Computed values

Formula; Symmetry; Theory; Result
calcium indium rhodium oxide Ca₂InRh₃O₈; R3m, #160; r2SCAN shifted to the HSE06 gap; "refractive index in the long-wavelength limit 2.34; clamped-ion dielectric permittivity ε(∞) 5.46; 589 nm refractive index 2.66; birefringence Δn at long wavelengths 0.157; birefringence at 589 nm 0.270; direct absorption onset at α = 1 μm⁻¹ 2.08 eV"
lead zinc neptunium oxide Pb₂ZnNpO₈; Cmmm, #65; r2SCAN shifted to the HSE06 gap; "refractive index in the long-wavelength limit 2.24; clamped-ion dielectric permittivity ε(∞) 5.01; 589 nm refractive index 2.33; birefringence Δn at long wavelengths 0.181; birefringence at 589 nm 0.196; Abbe no. 16"
rubidium thallium zinc fluoride RbTl₂Zn₂F₇; I4/mmm, #139; r2SCAN shifted to the HSE06 gap; "refractive index in the long-wavelength limit 1.74; clamped-ion dielectric permittivity ε(∞) 3.04; 589 nm refractive index 1.77; birefringence Δn at long wavelengths 0.009; birefringence at 589 nm 0.011; Abbe no. 33"
barium strontium indium chloride BaSrIn₂Cl₆; R3, #146; r2SCAN+rVV10 shifted to the HSE06 gap; "refractive index in the long-wavelength limit 1.92; clamped-ion dielectric permittivity ε(∞) 3.67; 589 nm refractive index 1.98; birefringence Δn at long wavelengths 0.030; birefringence at 589 nm 0.046; Abbe no. 18"
Cs₄CmO₄; C2/m, #12; r2SCAN+rVV10 shifted to the HSE06 gap; "refractive index in the long-wavelength limit 2.01; clamped-ion dielectric permittivity ε(∞) 4.05; 589 nm refractive index 2.06; birefringence Δn at long wavelengths 0.300; birefringence at 589 nm 0.382; direct absorption onset at α = 1 μm⁻¹ 1.98 eV"
Cs2PaBr5F; I4mm; r2SCAN+rVV10 shifted to the HSE06 gap; "refractive index in the long-wavelength limit 1.70; clamped-ion dielectric permittivity ε(∞) 2.88; 589 nm refractive index 1.72; birefringence Δn at long wavelengths 0.023; birefringence at 589 nm 0.025; Abbe no. 42"
C₁₅H₁₀ClFO₃S; P1̄, #2; r2SCAN+rVV10 shifted to the HSE06 gap; "refractive index in the long-wavelength limit 1.81; clamped-ion dielectric permittivity ε(∞) 3.29; 589 nm refractive index 1.87; birefringence Δn at long wavelengths 0.283; birefringence at 589 nm 0.322; Abbe no. 20"
PaIrSn; F-43m; r2SCAN shifted to the HSE06 gap; "refractive index in the long-wavelength limit 4.89; clamped-ion dielectric permittivity ε(∞) 23.9; 589 nm refractive index 3.46; direct absorption onset at α = 1 μm⁻¹ 1.07 eV; computed absorption onset relative to the band gap 0.19 eV; direct absorption onset at α = 10 μm⁻¹ 1.12 eV"
Zr2Br3Cl3; P-62m; r2SCAN+rVV10 shifted to the HSE06 gap; "refractive index in the long-wavelength limit 2.82; clamped-ion dielectric permittivity ε(∞) 7.96; birefringence Δn at long wavelengths 2.053; birefringence at 589 nm 1.203; direct absorption onset at α = 1 μm⁻¹ 1.28 eV; computed absorption onset relative to the band gap 0.25 eV"
strontium aluminum titanium sulfide Sr₂AlTiS₅; Cmc2₁, #36; r2SCAN shifted to the HSE06 gap; "refractive index in the long-wavelength limit 2.21; clamped-ion dielectric permittivity ε(∞) 4.89; 589 nm refractive index 2.31; birefringence Δn at long wavelengths 0.100; birefringence at 589 nm 0.170; direct absorption onset at α = 1 μm⁻¹ 2.47 eV"
Np(PO₄)F; C2/m, #12; r2SCAN shifted to the HSE06 gap; "refractive index in the long-wavelength limit 1.74; clamped-ion dielectric permittivity ε(∞) 3.02; 589 nm refractive index 1.77; birefringence Δn at long wavelengths 0.034; birefringence at 589 nm 0.040; Abbe no. 38"
rubidium plutonium fluoride Rb₂PuF₆; P3̄m1, #164; r2SCAN shifted to the HSE06 gap; "refractive index in the long-wavelength limit 1.50; clamped-ion dielectric permittivity ε(∞) 2.24; 589 nm refractive index 1.51; birefringence Δn at long wavelengths 0.038; birefringence at 589 nm 0.041; Abbe no. 78"
C₂₀H₁₈O₈; P1̄, #2; r2SCAN+rVV10 shifted to the HSE06 gap; "refractive index in the long-wavelength limit 2.15; clamped-ion dielectric permittivity ε(∞) 4.63; 589 nm refractive index 1.85; birefringence Δn at long wavelengths 0.811; birefringence at 589 nm 1.549; direct absorption onset at α = 1 μm⁻¹ 1.36 eV"
Mn₃O₂F₄; C2, #5; r2SCAN+U shifted to the HSE06 gap; "refractive index in the long-wavelength limit 2.69; clamped-ion dielectric permittivity ε(∞) 7.24; 589 nm refractive index 2.02; birefringence Δn at long wavelengths 0.848; birefringence at 589 nm 1.430; direct absorption onset at α = 1 μm⁻¹ 1.05 eV"
Li₃PaI₂Cl₆; C2/m, #12; r2SCAN+rVV10 shifted to the HSE06 gap; "refractive index in the long-wavelength limit 1.93; clamped-ion dielectric permittivity ε(∞) 3.74; 589 nm refractive index 2.13; birefringence Δn at long wavelengths 0.036; birefringence at 589 nm 0.123; direct absorption onset at α = 1 μm⁻¹ 2.18 eV"
RaCaBr4; P2/c; r2SCAN+rVV10 shifted to the HSE06 gap; "refractive index in the long-wavelength limit 1.78; clamped-ion dielectric permittivity ε(∞) 3.16; 589 nm refractive index 1.81; birefringence Δn at long wavelengths 0.017; birefringence at 589 nm 0.019; Abbe no. 35"